formula & symmetry & functional & result \\
\hline
Ba2 O4 Pa1 & Pbam & DFT (r2SCAN) & nearest neighbours (Pa–O) 2.13 Å; nearest neighbours (Ba–O) 2.73 Å \\
Ge1 La2 Zn3 & Pmm2 & DFT (r2SCAN) & nearest neighbours (Zn–Zn) 2.48 Å; nearest neighbours (Zn–Ge) 2.54 Å; nearest neighbours (La–Ge) 3.24 Å; nearest neighbours (La–Zn) 3.25 Å \\
Al1 Nb1 Ni1 & Imma & DFT (r2SCAN) & nearest neighbours (Ni–Ni) 2.44 Å; nearest neighbours (Ni–Al) 2.45 Å; nearest neighbours (Nb–Ni) 2.84 Å \\
Ba1 Ge3 O10 Y2 & P2$_1$/m & DFT (r2SCAN) & nearest neighbours (Ge–O) 1.73 Å; nearest neighbours (Y–O) 2.22 Å; nearest neighbours (Ba–O) 2.69 Å \\